[a constant relaxation time in r2SCAN with spin-orbit coupling] PbSb2Te4 in R-3m, temperature: 900, doping: 20: constant-relaxation-time thermoelectric power for 10²⁰ electrons/cm³ at 900 K = -194 uV/K, Seebeck coefficient at 900 K and a hole concentration of 10²⁰ cm⁻³ in the constant relaxation time approximation = 218 uV/K